pyrite cobalt disulphide by HSE06 => formation enthalpy -0.49 eV/atom [expt.: formation enthalpy = -142 kJ/mol]
GaScHf6N (F-43m) by LAK (remark: doubtful: it includes the strain energy of another functional's geometry) => formation enthalpy -0.38 eV/atom
InCo6Mn5 (Cmmm) by BEEF-vdW (remark: doubtful: it includes the strain energy of another functional's geometry) => formation enthalpy 0.01 eV/atom
InAuIrHf (F-43m) by LDA => formation enthalpy -0.47 eV/atom
HgZn4Te5 (R3m) by HSE06 => formation enthalpy -0.54 eV/atom
Zn5Pd4Sr2 (Fmmm) by r2SCAN => formation enthalpy -0.56 eV/atom
Au5Cr (Amm2) by r2SCAN => formation enthalpy -0.03 eV/atom
beta-berlinite (aluminium orthophosphate) by r2SCAN => formation enthalpy -2.92 eV/atom [expt.: AlPO4 (phase not stated): formation enthalpy = -1733.8 kJ/mol (single crystal, 298 K)]